Calculated properties

Formula, Symmetry, Case, Functional, Result
BaZn(CO3)2, R-3, -, r2SCAN shifted to the HSE06 gap, photon energy at which the direct absorption coefficient reaches 1 μm⁻¹ 6.37 eV; computed E_onset − E_g 0.50 eV; photon energy at which the direct absorption coefficient reaches 10 μm⁻¹ 7.25 eV; absorption coefficient at 589 nm from direct transitions 0.00 per μm; ideal solar cell efficiency for a 0.5 μm thick absorber with direct absorption only 0.0 %
Cs2Ac2SeS3, Pm, uniaxial strain ε = +0.8% along [100], r2SCAN, volume 36.3 Å³ per atom